Calculated properties

PBEsol+DMFT run on orthorhombic Cr2Co3Ir3 (Fmmm) finished: electronic specific heat coefficient C_el/T = 55.304 mJ/(mol K²)
r²SCAN run on tetragonal Ca2Ir3PdSn4 (P-4m2) finished: E_hull = 40 meV atom⁻¹, atomization energy per atom = 4.81 eV/atom, electronic density of states at the Fermi level N(E_F) = 0.65 per eV per atom, bare Sommerfeld coefficient = 15.4 mJ/(mol K²), theoretical density = 9.48 g/cc, formation energy with SOC = -0.529 eV/atom